Calculated properties

[LDA+SOC] Li2CdI4 [I-42m]: lowest optical-branch frequency at the BZ center (negative for an imaginary mode) = 39.87 cm-1